Simulation summary

- HfTi₃Cu₂ (space group P4mm, tetragonal): DFT (r2SCAN) cell volume per atom 16.0 Å^3/atom
- SrCa₂Zn (space group Pnma, orthorhombic): DFT (r2SCAN) cell volume per atom 37.2 Å^3/atom